Computed values

Within derived from HSE06, and from the study of self-trapping (r2SCAN, with the carrier's self-interaction removed), with any spin-orbit correction, Mg3TeO6 (R-3, No. 148) is found to have a theoretical band gap, with any spin-orbit shift, less the depth of the self-trapped electron's level of 3.13 eV.